CrAsTe (space group P2$_1$3, No. 198), 300 K by r2SCAN meta-GGA → median mean free path of heat-carrying phonons 140 nm, median v$_g$ of heat-carrying phonons 2.4 km s⁻¹, median relaxation time of heat-carrying phonons 57 ps
KSmP$_2$S$_6$ (space group P2$_1$, No. 4), 300 K by r2SCAN meta-GGA → median mean free path of heat-carrying phonons 29 nm, median v$_g$ of heat-carrying phonons 2.1 km s⁻¹, median relaxation time of heat-carrying phonons 13 ps